First-principles data

| Formula | Symmetry | Case | Functional | Remark | Result |
|---|---|---|---|---|---|
| CaSe3Zn2 | P3m1, trigonal | - | DFT-PBEsol | - | minimum optical phonon frequency ω_min at the Γ point (imaginary modes negative) 19.70 cm^-1; average ε∞ 6.386; directionally averaged long-wavelength refractive index 2.527 |
| Lu3Pt4 | R-3 | - | DFT-r2SCAN | - | DOS at the Fermi level 0.33 per eV per atom |
| Co2NPV3 | Fd-3m, cubic | - | DFT-PBEsol | - | net magnetic moment μ 0.0 Bohr magnetons per atom |
| AlAuSc2 | Amm2, orthorhombic | - | DFT-r2SCAN | - | mean atoms-in-molecules (AIM) basin volume for Sc 12.4 Å³; mean atoms-in-molecules (AIM) basin volume for Au 32.5 Å³; mean atoms-in-molecules (AIM) basin volume for Al 23.1 Å³ |
| orthorhombic SiSr2 | Pnma, orthorhombic | (101)-oriented surface, top layer Sr, then SrSi, from the bulk band edges | DFT-HSE06 | - | CBM depth below vacuum 1.8 eV |
| Ag(110) (Fm-3m)/SrZn2P2(0001) (P-3m1) stack, lattice match 3 | - | - | r2SCAN+rVV10 | - | minimum distance across the interface d_min 2.53 Å; interface dipole 0.0862 eV |
| AsTi2 | P4/nmm, tetragonal | on the lattice of Sc2As | DFT-PBEsol | - | minimum optical phonon frequency ω_min at the Γ point (imaginary modes negative) -59.11 cm^-1 |
| Cu2HgSnSe2Te2 | C2 | - | DFT-HSE06 | doubtful | computed energy gap 0.4 eV |
| wurtzite GaN | P63mc | Ta on Ga's site, in the growth that favours it most | r2SCAN with HSE06 band edges | further charges may be stable | defect formation energy with EF halfway between the VBM and CBM 0.67 eV |
| CaF6Mn | R-3, rhombohedral | -3% uniaxial strain along [0001] | TM | - | net magnetic moment μ 0.4 Bohr magnetons per atom |
| Au6SiSnSr2 | Pmmn, orthorhombic | - | DFT-r2SCAN | - | electric field gradient Vzz at Sr -2.73 ×10²¹ V/m²; asymmetry parameter η of the Sr EFG tensor 0.03; modulus of the strontium nuclear quadrupole coupling e²Qq/h 20.1 MHz; highest zero-field quadrupole resonance frequency of the Sr nuclei 3.35 MHz; electric field gradient Vzz at Sn -5.14 ×10²¹ V/m²; asymmetry parameter η of the Sn EFG tensor 0.56 |
| C11H21N2O5P | P2_1, monoclinic | - | r2SCAN + spin-orbit coupling | - | spin splitting of the valence band 0.00 meV; spin splitting of the conduction band 0.00 meV |
| BaCoMnP2 | I-4m2, tetragonal | - | DFT-r2SCAN | - | minimum optical phonon frequency ω_min at the Γ point (imaginary modes negative) 97.82 cm^-1 |
| L10 CdPt | - | - | HSE12 | - | volume 17 A^3/atom |
| I6Na2Pd | R-3, rhombohedral | - | rev-vdW-DF2 | - | volume 35 A^3/atom |
| GaLiS2 | Pna2_1, orthorhombic | - | PBE0 | - | E_f -1.2 eV atom⁻¹ |
| HfMnNi6 | P4/mmm | - | r2SCAN + spin-orbit coupling | - | spin magnetisation 0.71 T |
| Sb3ScSe4Te2 | Pm, monoclinic | - | r2SCAN+D3(BJ) | - | volume 28 A^3/atom |
| CaF8Li2Mo | I-4, tetragonal | - | DFT-HSE06 | - | maximum magnitude of the atomic-sphere moment μ(Mo) 1.23 Bohr magnetons |
| As2CuF8 | C2/m, monoclinic | - | r2SCAN+rVV10 | - | E(VB) − E(VB−1) in the spin channel of the valence-band maximum 0.14 eV |
| Ca5Mn4O9 | Cm | - | r2SCAN+U | - | √⟨u²⟩ per Cartesian component for Ca at 0 K 0.044 Å; √⟨u²⟩ per Cartesian component for Mn at 0 K 0.046 Å; √⟨u²⟩ per Cartesian component for O at 0 K 0.058 Å |
| C2PSbZr4 | P-6m2, hexagonal | - | DFT-r2SCAN | - | Zr 4d PDOS at EF (states/eV/Zr atom) 0.64; C 2p PDOS at EF (states/eV/C atom) 0.16; Sb 5s PDOS at EF (states/eV/Sb atom) 0.049; Sb 5p PDOS at EF (states/eV/Sb atom) 1.02; P 3p PDOS at EF (states/eV/P atom) 0.19 |
| Sr6In2N | Fm-3m | (110) surface, ending in 2 Sr over Sr2In2N | DFT-r2SCAN | - | atom-projected moment m of the In atoms closest to the surface 0.20 Bohr magnetons |
| COTi2 | R3m, rhombohedral | - | PBEsol+DMFT | - | largest long-lived d-shell local moment in the paramagnetic state 0.073 Bohr magnetons; maximum equal-time d-shell moment 1.514 Bohr magnetons; mass enhancement m*/m 1.151 |